Computed values

- CuNiFeKrS4 (P1, #1): r2SCAN+rVV10 (remark: the magnetic order is undecided) total spin moment per formula unit 0.98 μB
- Fe8Co4SnGe3 (P-43m, #215): r²SCAN (remark: another spin order may be lower) total spin moment per formula unit 24.02 μB
- Rb2NaRhF6 (Fm-3m, #225): r2SCAN+rVV10 total spin moment per formula unit 0.00 μB
- RuTiTaO6 (P42nm, #102): GGA-PBEsol (remark: another spin order may be lower) total spin moment per formula unit 1.00 μB